Calculated properties

Compound & Symmetry & System & Method & Remark & Result & expt. \\
\hline
NiTiB$_6$N$_6$F$_6$ & P312 & - & a learned potential, harmonic, at constant volume, without any electrons' part, on a structure that the potential relaxed and DFT didn't & - & constant-volume heat capacity C$_V$ at 298 K (MLIP, harmonic approximation) 276 J/(mol K) & - \\
rhodium selenide Rh$_3$Se$_2$ & C2/c & - & r²SCAN & - & energy above hull (E$_{hull}$) 110 meV atom⁻¹; atomization energy per atom 4.51 eV atom⁻¹; density of states at the Fermi level 0.65 per eV per atom; Sommerfeld parameter γ from the bare DOS at E$_F$ 7.70 mJ/(mol K²); ρ 9.63 g/cc & - \\
Ni3Ti-type ZrPd$_3$ & - & - & r²SCAN & - & vib. entropy (50 K) 11.6 J/(mol K); vib. entropy (100 K) 46.8 J/(mol K); vib. entropy (200 K) 103.6 J/(mol K); vib. entropy (298 K) 141.2 J/(mol K); vib. entropy (600 K) 209.2 J/(mol K); vib. entropy (1000 K) 260.0 J/(mol K) & - \\
Sr2ScHfO6 & C2/m & - & r²SCAN & - & energy above hull (E$_{hull}$) 84 meV atom⁻¹; atomization energy per atom 6.44 eV atom⁻¹; density of states at the Fermi level 0.64 per eV per atom; Sommerfeld parameter γ from the bare DOS at E$_F$ 15.1 mJ/(mol K²); ρ 5.99 g/cc; DFT+SOC formation energy -3.332 eV atom⁻¹ & - \\
barium aluminum germanide BaAlGe$_3$ & Fmm2 & - & r²SCAN & - & energy above hull (E$_{hull}$) 103 meV atom⁻¹; atomization energy per atom 3.79 eV atom⁻¹; density of states at the Fermi level 0.31 per eV per atom; Sommerfeld parameter γ from the bare DOS at E$_F$ 3.60 mJ/(mol K²); ρ 5.45 g/cc & - \\
Pd$_2$Rh$_2$Ni intermetallic & Cm & - & PBEsol+DMFT & - & Sommerfeld coefficient γ 31.220 mJ/(mol K²) & - \\
barium strontium molybdenum oxide Ba$_2$SrMoO$_6$ & P2$_1$/c & element: Sr & r2SCAN+U, harmonic, at constant volume & - & vibrational heat capacity C$_v$ at 298 K from r2SCAN+U harmonic phonons 207 J/(mol K) & - \\
iridium osmium telluride Ir$_2$OsTe$_6$ & Pnma & element: Te & a learned potential, harmonic, at constant volume, on a structure that the potential relaxed and DFT didn't & - & constant-volume heat capacity C$_V$ at 298 K (MLIP, harmonic approximation) 214.2 J/(mol K) & - \\
UB$_4$O$_8$ & C2/c & - & r2SCAN+U & - & vib. entropy (50 K) 8 J/(mol K); vib. entropy (100 K) 27 J/(mol K); vib. entropy (200 K) 81 J/(mol K); vib. entropy (298 K) 135 J/(mol K); vib. entropy (600 K) 289 J/(mol K); vib. entropy (1000 K) 433 J/(mol K) & - \\
hafnium nickel phosphide HfNiP$_2$ & P4/nmm & - & r²SCAN & - & energy above hull (E$_{hull}$) 48 meV atom⁻¹; atomization energy per atom 5.39 eV atom⁻¹; density of states at the Fermi level 0.30 per eV per atom; Sommerfeld parameter γ from the bare DOS at E$_F$ 2.80 mJ/(mol K²); ρ 8.78 g/cc; DFT+SOC formation energy -0.935 eV atom⁻¹ & - \\
Mg$_2$AuIn$_8$ intermetallic & P4/mmm & - & r²SCAN & - & atomization energy per atom 2.46 eV atom⁻¹; density of states at the Fermi level 0.41 per eV per atom; Sommerfeld parameter γ from the bare DOS at E$_F$ 10.6 mJ/(mol K²); ρ 7.25 g/cc; DFT+SOC formation energy -0.097 eV atom⁻¹ & - \\
In$_2$SiF$_6$ & Fmmm & - & r2SCAN+rVV10 & - & heat capacity at constant volume (50 K) 66.6 J/(mol K); heat capacity at constant volume (100 K) 102.6 J/(mol K); heat capacity at constant volume (200 K) 152.1 J/(mol K); heat capacity at constant volume (298 K) 180.9 J/(mol K); heat capacity at constant volume (600 K) 210.6 J/(mol K); heat capacity at constant volume (1000 K) 219.6 J/(mol K) & - \\
Fe$_2$Ni$_2$Ir$_5$ intermetallic & C2/m & - & r²SCAN & - & energy above hull (E$_{hull}$) 82 meV atom⁻¹; atomization energy per atom 6.06 eV atom⁻¹; density of states at the Fermi level 0.87 per eV per atom; Sommerfeld parameter γ from the bare DOS at E$_F$ 18.45 mJ/(mol K²); ρ 16.7 g/cc; DFT+SOC formation energy -0.036 eV atom⁻¹ & - \\
calcium rhodium boride CaRh$_{12}$B$_6$ & R-3m & - & r²SCAN & - & energy above hull (E$_{hull}$) 40 meV atom⁻¹; atomization energy per atom 5.88 eV atom⁻¹; density of states at the Fermi level 0.77 per eV per atom; Sommerfeld parameter γ from the bare DOS at E$_F$ 34.4 mJ/(mol K²); ρ 9.35 g/cc & - \\
4H-SiC & - & P = 2.5 GPa & PBEsol & - & lowest q = 0 optical phonon frequency ν$_{opt}$ (minus sign if imaginary) 188.5 cm^-1; orientation-averaged linear thermal expansion coefficient α$_L$(300 K) 2.115 ppm/K; CTE perpendicular to c at 300 K 2.074 ppm/K; linear thermal expansion coefficient parallel to the c axis at 300 K 2.197 ppm/K; mode-averaged Grüneisen parameter at T = 300 K 0.674; C$_p$ at 300 K 26.94 J/(mol K) & SiC (4H, P63mc): linear thermal expansion coefficient = 4.67 10⁻⁶/K (n-type); SiC (4H, P63mc) at ambient pressure: linear thermal expansion coefficient = 4.2 10⁻⁶/K (in the basal plane), linear thermal expansion coefficient = 4.68 10⁻⁶/K (along c), heat capacity = 27.6 J/(mol K) (298 K); SiC (phase not stated) at ambient pressure: Grüneisen parameter = 0.76 (300 K) \\
zirconium titanium niobium nitride Zr$_3$Ti$_2$NbN$_6$ & P3m1 & - & PBEsol+DMFT & - & Sommerfeld coefficient γ 13.06 mJ/(mol K²) & - \\
NiPdSi & P-62m & - & PBEsol+DMFT at 600 K with a fixed double counting & - & relative DMFT spectral weight of the magnetic ions at the poorer gap edge (taken as 0 for no gap or a gap set by a wide band) 0.00 %; electronic heat capacity coefficient by DMFT 1.92 mJ/(mol K²) & - \\
Cu$_2$Co$_2$PtNi intermetallic & P4/mmm & under biaxial strain of +1% in the (001) plane & PBEsol+DMFT & - & Sommerfeld coefficient γ 137.22 mJ/(mol K²) & - \\
La3Ni2O7 & P21/m & element: O & r2SCAN+U, harmonic, at constant volume & - & vibrational heat capacity C$_v$ at 298 K from r2SCAN+U harmonic phonons 250 J/(mol K) & - \\
strontium vanadium oxide Sr$_2$VO$_4$ & I4/mmm & fixed Sr$_2$SiO$_4$ cell & PBEsol+DMFT & - & Sommerfeld coefficient γ 27.433 mJ/(mol K²) & - \\
barium chromium oxide Ba$_5$Cr$_5$O$_{14}$ & P-3m1 & - & r²SCAN & - & energy above hull (E$_{hull}$) 0.0 meV atom⁻¹; atomization energy per atom 5.52 eV atom⁻¹; density of states at the Fermi level 0.42 per eV per atom; Sommerfeld parameter γ from the bare DOS at E$_F$ 23.8 mJ/(mol K²); ρ 5.71 g/cc & - \\
NiAs-type CoSb & - & - & PET-OMAD-S (machine-learned potential) & - & entropy S at T = 298.15 K 65.42 J/(mol K) & standard entropy = 70.7 J/(mol K) (hexagonal, 298 K) \\
NbSe & P-6m2 & on the lattice of NbS & PBEsol+DMFT & - & Sommerfeld coefficient γ 3.290 mJ/(mol K²) & - \\
Zr$_6$CrRu$_5$ intermetallic & Immm & - & r²SCAN & - & energy above hull (E$_{hull}$) 44 meV atom⁻¹; atomization energy per atom 6.31 eV atom⁻¹; density of states at the Fermi level 0.46 per eV per atom; Sommerfeld parameter γ from the bare DOS at E$_F$ 13.0 mJ/(mol K²); ρ 8.77 g/cc & - \\
Nb$_6$NiAl$_2$ intermetallic & P-62m & - & r²SCAN & - & energy above hull (E$_{hull}$) 97 meV atom⁻¹; atomization energy per atom 5.79 eV atom⁻¹; density of states at the Fermi level 0.70 per eV per atom; Sommerfeld parameter γ from the bare DOS at E$_F$ 14.76 mJ/(mol K²); ρ 7.29 g/cc & - \\
strontium copper ruthenium oxide Sr$_2$CuRuO$_6$ & I4/m & - & r²SCAN & - & energy above hull (E$_{hull}$) 38 meV atom⁻¹; atomization energy per atom 4.97 eV atom⁻¹; density of states at the Fermi level 0.11 per eV per atom; Sommerfeld parameter γ from the bare DOS at E$_F$ 2.5 mJ/(mol K²); ρ 6.00 g/cc & - \\
ScCo$_3$Al$_2$ intermetallic & P4/mmm & - & PBEsol+DMFT & - & Sommerfeld coefficient γ 7.992 mJ/(mol K²) & - \\
Er$_4$RhIn intermetallic & F-43m & - & r²SCAN & - & energy above hull (E$_{hull}$) 0.0 meV atom⁻¹; density of states at the Fermi level 0.42 per eV per atom; Sommerfeld parameter γ from the bare DOS at E$_F$ 5.94 mJ/(mol K²); ρ 9.68 g/cc & - \\
TiAt$_2$ & P-3m1 & - & r2SCAN+rVV10 & - & vib. entropy (50 K) 35.1 J/(mol K); vib. entropy (100 K) 72.0 J/(mol K); vib. entropy (200 K) 118.5 J/(mol K); vib. entropy (298 K) 147.3 J/(mol K); vib. entropy (600 K) 199.2 J/(mol K); vib. entropy (1000 K) 237.3 J/(mol K) & - \\
VSn$_2$S$_5$Se & P3m1 & fixed ZrSn$_2$S$_5$Se cell & PBEsol+DMFT & - & Sommerfeld coefficient γ 90.81 mJ/(mol K²) & - \\
RuCoGa$_2$ intermetallic & Fm-3m & (1 1 0) surface, d$_{slab}$ = 4.1 Å & PBEsol+DMFT & - & Sommerfeld coefficient γ 65.20 mJ/(mol K²) & - \\
amorphous C49H24Si17N10 at 1.893 g/cm³ & - & - & r2SCAN+rVV10 & a learned potential made the glass & lattice vibrational entropy at 300 K 1.008 k_B per atom; zero-point energy 170 meV atom⁻¹ & - \\